DFT results

| formula | symmetry | functional | remark | total spin moment [μB per formula unit] |
|---|---|---|---|---|
| AlCoRhTi | Pmmm | LDA (VWN) | - | 0.25 |
| Mo₂NbO₆ | Pc | r²SCAN+U | - | 0.00 |
| Al₈Zr₃Y | R3m | DFT (r2SCAN) | the magnetic order is undecided | 0.42 |
| InPt₂U₂ | P4/mbm | hybrid DFT (HSE06) | not the ground state | 4.46 |
| SnNiCo₂Mn₂ | P3̄m1 | DFT-PBE | - | 9.99 |
| antiperovskite ZnNi₃C | - | DFT (r2SCAN) | - | 0.00 |
| Zn₅Pd₅Sb | P3m1 | r²SCAN+rVV10 | - | 0.00 |
| GaZnV | P6₃/mmc | PBEsol+D3(BJ)-ATM | another spin order may be lower | 0.98 |
| Zr₂ScB₂N₂ | R3̄m | optB86b-vdW | - | 0.00 |
| FeHfGe | I4/mmm | DFT-PBEsol | - | 1.56 |
| NiTlCs₂O₄ | C2/m | r²SCAN+U | - | 0.00 |
| WPO₄N | Cmc2₁ | DFT-PBEsol | - | 0.00 |
| MnCoNiO₆ | P312 | r²SCAN+U | the magnetic order is undecided | 2.00 |
| FeBi₃O₆ | Cmc2₁ | r²SCAN+U | - | 0.00 |
| M-TaDyO₄ | - | hybrid DFT (HSE06) | 4f moments left out | 0.00 |
| Ra5Nb4O15 | P-3m1 | DFT (r2SCAN) | - | 0.00 |
| PbYbLi | P6̄m2 | DFT (r2SCAN) | - | 0.00 |
| NaPt3O4 | Pm-3n | DFT (r2SCAN) | - | 0.00 |
| L12 Fe3Pt | Pm-3m | LAK | - | 9.48 |
| ZnGeTe₂ | I4̄2d | r²SCANh | - | 0.00 |
| Ga₂MnS₂O₂ | C2 | r²SCAN+SOC | not the ground state | 5.00 |
| Hf₄AgN₃ | R3̄m | DFT (r2SCAN) | - | 0.00 |
| filled skutterudite Os₄CeP₁₂ | - | vdW-DF2 | - | 0.01 |
| Sc₃BiF₆ | Cmcm | r²SCAN+rVV10 | the magnetic order is undecided | 0.00 |
| Pb₂Ir | I4/mcm | DFT (r2SCAN) | - | 0.00 |
| ScBa₃Te₂Se₃ | P6₃/mcm | r²SCAN+rVV10 | - | 0.00 |
| InNd₃B₂₄ | Im3̄m | DFT (r2SCAN) | 4f moments left out | 0.00 |
| Ba3Fe4Zn2As4P2 | I4mm | DFT (r2SCAN) | - | 0.00 |
| Pd₄Ge | P1̄ | DFT (r2SCAN) | - | 0.00 |
| Si₃Se₂S₄ | Ibam | r²SCAN+rVV10 | - | 0.00 |
| Ru₂YB₂ | Fddd | DFT (r2SCAN) | - | 0.00 |
| PdAu2Bi3 | P63/mcm | DFT (r2SCAN) | - | 0.00 |